amorphous Ni60B40 by r2SCAN meta-GGA (remark: a learned potential made the glass; not converged) => 300 K thermopower -0.5 μV K⁻¹
NiPtAl amorphous alloy (atomic ratio Ni:Pt:Al = 54:28:18) by r2SCAN meta-GGA (remark: a learned potential made the glass; some cells are partly ordered; not converged) => 300 K thermopower 0.5 μV K⁻¹